According to DFT (LDA), CuBiTe in C2/c, monoclinic has a computed electronic band gap of 0.00 eV.